Calculated properties

crystal  space group  case  method  transition level above valence band (+2/+1) [eV]  transition level above valence band (+1/0) [eV]  transition level above valence band (0/-1) [eV]
wurtzite GaN  P63mc  As on N's site next to Mn on Ga's site  r²SCAN  0.38  1.00  2.22